Simulation summary

* InGa2Al3N6 (P31m): r²SCAN+D3(BJ) unit cell volume (12 atoms) 136.9 Å³
* Tl3InP2Bi2 (C2): r²SCAN volume of the conventional unit cell 530.5 Å³, number of formula units Z 2, volume per atom 33.16 Å³
* RuPd2Co3Si3 (Amm2): PBEsol unit-cell volume 217.5 Å³, number of formula units Z 2
* Rb2ZrCl2I4 (C2/m): PET-OMAD-S (machine-learned potential) unit cell volume 660.9 Å³, number of formula units Z 2
* Rb3Tm2BiTe6 (C2/m): r²SCAN+rVV10 volume of the conventional unit cell (Z = 2) 880.1 Å³, volume per atom 36.67 Å³
* Tl3Ce3ZrSe8 (R-3m): r²SCAN+rVV10 volume of the unit cell (hexagonal axes, Z = 3) 1425 Å³
* body-centered cubic lithium: RPBE unit cell volume 42.14 Å³, number of atoms in the cell 2
* GeSi3O8 (C2/m): rigid-ion Morse (force field) unit cell volume (24 atoms) 206.6 Å³, volume per atom 8.610 Å³
* Ga3AlP2Sb2 (Cmm2): LDA cell volume 379.4 Å³, number of atoms in the cell 16, volume per atom 23.71 Å³
* Mg4Bi2O (I4/mmm): HSEsol cell volume V 277.5 Å³, number of formula units Z 2
* Cs2RuF6 (P-3m1): CHGNet 0.3.0 (machine-learned potential) volume of the conventional unit cell (9 atoms) 175.9 Å³, volume per atom 19.55 Å³
* Sr3ZnO4 (Amm2): r²SCAN (remark: doubtful: two programs disagree under PBEsol) unit-cell volume (16 atoms) 310.9 Å³, volume per atom 19.43 Å³
* Mg2ZrI6 (P-3m1): r²SCAN+rVV10 cell volume 305.1 Å³, number of formula units Z 1, volume per atom 33.90 Å³
* ScCrC2 (P6_3/mmc): r²SCAN volume of the unit cell (8 atoms) 83.20 Å³
* Sc8Te7Se5 (Pm): PBEsol conventional cell volume 465.5 Å³, number of formula units Z 1
* YBeSi2 (Cmcm): r²SCAN+rVV10 cell volume V 256.5 Å³, number of atoms in the cell 16
* Ag2NiSn (F-43m): MACE-MPA-0 (machine-learned potential) cell volume V (Z = 4) 273.3 Å³, volume per atom 17.08 Å³
* VW8AlSi2 (P4_2/mmc): r²SCAN unit cell volume 354.5 Å³, number of atoms in the cell 24
* YNaPb2S4 (P2/m): PBEsol unit cell volume 189.6 Å³, number of formula units Z 1
* Hf2Cu2SnSiP2 (P-4m2): PBEsol volume of the conventional unit cell (8 atoms) 125.0 Å³
* magnesium nitride (P6_3/mmc): r²SCAN unit-cell volume (Z = 2) 125.1 Å³
* perovskite potassium zinc fluoride (Pm-3m): LDA conventional cell volume (5 atoms) 62.70 Å³
* BaTi2O4 (P21/m): r²SCAN+U volume of the unit cell 203.1 Å³, number of atoms in the cell 14
* double perovskite barium lutetium tantalate: PET-MAD-S 1.6 (machine-learned potential) cell volume (Z = 4) 586.7 Å³
* calcium iodide (C2/m): r²SCAN+rVV10 unit cell volume (18 atoms) 739.8 Å³
* PbSi3CGe3 (Pmm2): r²SCAN unit cell volume 162.6 Å³, number of atoms in the cell 8
* ordered Ga0.875Al0.125S (P3m1): PET-MAD-S 1.6+D3(BJ) (machine-learned potential) unit-cell volume 342.5 Å³, number of atoms in the cell 16
* CdZn3SeS2Te (Pmm2): PET-OMat-S (machine-learned potential) volume of the unit cell 197.9 Å³, number of formula units Z 1
* Y4NBr3Cl2 (C2/m): r²SCAN+rVV10 unit cell volume (20 atoms) 480.2 Å³
* ordered Cd0.5Hg0.5SnS2 (P3m1): r²SCAN unit cell volume 214.2 Å³, number of atoms in the cell 8
* BeAuVO4 (I-4): SevenNet-l3i5 (machine-learned potential) unit cell volume (Z = 2) 189.2 Å³
* Ca5As7P (Cm): PET-OMAD-S+D3(BJ) (machine-learned potential) unit cell volume 598.2 Å³, number of atoms in the cell 26